Computed values

Al10ZnO16 [R3m], Zn-on-Al antisite defect, Wyckoff position 3a at (0, 0, 0.62), chemical potentials most favourable to the defect; r2SCAN with HSE06 band edges (remark: further charges may be stable); formation energy (EF = Eg/2): -0.85 eV